Compound & Space group & System & Functional & Remark & Result \\
\hline
AlNbO$_{4}$ & I-4m2 & ε$_{biax}$ = -1% in the (001) plane & M08-HX & - & theoretical smallest direct gap 6.307 eV \\
CdInVCl6 & C2 & - & r2SCAN+U+rVV10 shifted to the HSE06 gap & - & refractive index at 589 nm (at 38° from c) 1.16; refractive index at 589 nm (along b) 1.86; refractive index at 589 nm (at 37° from a) 1.92 \\
Ba3Zn5In2O11 & F-43m & - & r²SCAN & - & energy above hull 0.0 meV/atom; cohesive energy 4.43 eV/atom; density 6.38 g/cm³ \\
InPaV$_{2}$O$_{8}$ & I-4 & - & r²SCAN & - & formation energy -2.76 eV/atom \\
Y$_{2}$RhGe & Amm2 & spin-orbit: if heavy & phonons alone in r2SCAN, at 300 K & - & phonon-limited resistivity at 300 K in r2SCAN, with any correction for spin-orbit coupling 68.13 μΩ cm; mean free path of electrons at 300 K in r2SCAN, with any correction for spin-orbit coupling 3.4 nm \\
TaVW$_{4}$Mo$_{2}$ & P-4m2 & Ta-site Zr, sublattice concentration 1/4 & r²SCAN & - & density of states within about 0.4 eV of the Fermi level 0.462 states/eV per atom \\
Pb$_{3}$GeO$_{5}$ & P2$_{1}$ & vacant Ge site & r2SCAN with HSE06 band edges & - & transition level above valence band (+3/+2) 0.75 eV; transition level below conduction band (+3/+2) 2.55 eV; transition level above valence band (-1/-2) 1.35 eV; transition level below conduction band (-1/-2) 1.96 eV; transition level above valence band (-2/-4) 1.68 eV; transition level below conduction band (-2/-4) 1.63 eV \\
NaLaScNbO$_{6}$ & C2/m & - & r²SCAN & - & energy above hull 0.0 meV/atom; cohesive energy 6.56 eV/atom; density 5.15 g/cm³ \\
K$_{3}$Au$_{3}$Br$_{8}$ & C2/c & - & r2SCAN+rVV10 & - & bulk modulus 19 GPa \\
Ga$_{5}$NSb$_{4}$ & Imm2 & - & LDA & doubtful: it includes the strain energy of another functional's geometry & formation energy -0.09 eV/atom \\
SrBi$_{2}$O$_{4}$ & C2/m & Bi-site Sn & r2SCAN+rVV10, against HSE06's band edges & - & defect's donor level, below the conduction-band bottom 1.65 eV; defect's acceptor level, above the valence-band top 2.08 eV; defect's deepest level, from the nearer band edge 1.65 eV; peak of the defect's emission 1.00 eV; defect's classical barrier to capture 0.29 eV \\
La$_{2}$IrAl$_{3}$ & P6$_{3}$/mmc & - & r²SCAN & - & colour CIELAB (L*) 80; colour CIELAB (a*) 1; colour CIELAB (b*) 1; colour CIELAB (C*) 2 \\
VCu$_{3}$ & Fm-3m & - & PET-OMat-S (machine-learned potential) & - & elastic constant C44 113.6 GPa; Poisson's ratio (Hill average) 0.353 \\
RbGeBr$_{3}$ & Pna2$_{1}$ & - & r2SCAN+rVV10 and r2SCAN & - & electron Frohlich coupling 2.80; electron polaron binding 58 meV; hole Frohlich coupling 2.09; hole polaron binding 43 meV; hole polaron mass 0.47 m_e; mean longitudinal polar phonon 20 meV \\
CsKGa2S4 & I422 & - & GGA-PBEsol & - & static dielectric constant 10.1 \\
CoTiF$_{6}$ & C2/m & - & r2SCAN+U & - & Neel temperature 4.8 K; mean field temperature 6.2 K; Curie Weiss temperature -6.6 K; magnon bandwidth 1.1 meV; fastest magnon speed 0.78 km/s; slowest magnon speed 0.60 km/s \\
CoFeF$_{4}$ & P2$_{1}$/c & - & HSE06 & - & theoretical least direct gap 3.72 eV \\
glassy In$_{0.82}$W$_{0.12}$Ga$_{0.06}$O$_{1.68}$ & - & - & r2SCAN+rVV10 & a learned potential made the glass & density 6.845 g/cm³; Young's modulus 93.179 GPa; mean coordination of the cations 5.579; mean bond length 2.111 Å; formation energy -1.877 eV/atom \\
La$_{2}$SiO$_{5}$ & C2/c & O-site Cl, Wyckoff position 4e (0, 0.25, 0.25), at the chemical potential limit most favorable to the defect & r2SCAN with HSE06 band edges & further charges may be stable & formation energy with Fermi level in mid gap 0.46 eV \\
KNaEuNbO5 & P4/nmm & - & r²SCAN & - & volume 14.7 Å³/atom \\
K3ScSi2O7 & P63/mmc & at 300 K & r²SCAN & - & frequency below which heat is carried (50%) 118 cm-1; frequency below which heat is carried (90%) 361 cm-1 \\
I4/mcm Ta$_{2}$B(001)/Fm-3m TiN(100) junction & - & - & r2SCAN+rVV10 & - & work of separation 3.77 J/m²; shortest distance across 2.19 Å; contact potential 2.05 eV \\
NaHoGeO4 & Pnma & (110) surface, ending in 2 O over GeO2, from the bulk band edges & r²SCAN & 4f levels left out & surface electron affinity 2.49 eV \\
ZrSnF$_{6}$ & Cmme & - & HSE06 & - & theoretical least direct gap 5.34 eV \\